Computed values

| Crystal | Space group | Case | Method | Remark | Result |
|---|---|---|---|---|---|
| AgMn4Se8 | F-43m, cubic | - | DFT-HSE06 | - | calculated band gap in one spin channel 1.90 eV |
| La2O2(CN2) | P-3m1, trigonal | - | DFT-r2SCAN | - | average on-site IFC (La) 201 N/m; average on-site IFC (C) 847 N/m; average on-site IFC (O) 134 N/m; average on-site IFC (N) 470 N/m |
| MgSnCu3Ag | R3m, rhombohedral | - | r2SCAN+SOC | - | heat of formation -0.04 eV/atom |
| PtZnAl2 | Cmcm | - | DFT-r2SCAN | - | free-carrier plasma energy without interband screening 5.36 eV; minimum Drude plasma frequency over polarization directions 4.85 eV; lowest bulk plasmon energy 17.69 eV; localised surface plasmon Q factor (−ε_1/ε_2) for 633 nm light 0.14; solar absorptance at zero transmittance 40 %; visible transmittance T_vis at a film thickness of 10 nm 23 % |
| Bi2WO6 | Pca21, orthorhombic | mobile holes (h⁺) | HSE06 with spin–orbit coupling | The holes are so heavy that they may hop rather than move in bands, which the calculation assumes | Seebeck coefficient at room temperature and a carrier concentration of 1e+18 cm⁻³ 742 μV/K; Seebeck coefficient at room temperature and a carrier concentration of 1e+19 cm⁻³ 544 μV/K; Seebeck coefficient at room temperature and a carrier concentration of 1e+20 cm⁻³ 346 μV/K; Seebeck coefficient at room temperature and a carrier concentration of 1e+21 cm⁻³ 151 μV/K |
| amorphous Ge26As16Ga12Se34Te12 | - | - | r2SCAN+D3 | a learned potential made the glass | calculated band gap (tail states excluded) 1.306 eV |
| CaPtO3 | Cmcm | - | DFT-PBEsol | - | calculated direct band gap 1.281 eV |
| Sc6TaSbO2 | Fm-3m, cubic | - | DFT-r2SCAN | - | lowest optical-branch frequency at the BZ center (negative for an imaginary mode) 72.46 cm^-1 |
| Cu3Au8Al2 | Cmmm, orthorhombic | - | DFT-r2SCAN | - | electron occupation of the 3d subshell per copper atom 9.8; mean energy of the filled copper 3d states measured from the Fermi level -2.51 eV; electron occupation of the 5d subshell per gold atom 9.7; mean energy of the filled gold 5d states measured from the Fermi level -4.83 eV; electron occupation of the 3p subshell per aluminum atom 2.5; mean energy of the filled aluminum 3p states measured from the Fermi level -4.27 eV |
| Nb6FeCo | Pm-3, cubic | - | DFT-r2SCAN | - | net spin moment 0.00 μB per atom |
| CrRh2Al8 | Immm | - | DFT-r2SCAN | - | second-order elastic constant C44 113 GPa; second-order elastic constant C55 111 GPa; second-order elastic constant C66 85.4 GPa |
| InCr(BF4)F2 | P1, triclinic | - | r2SCAN+U | - | conduction-band effective mass 2.80 m_0 |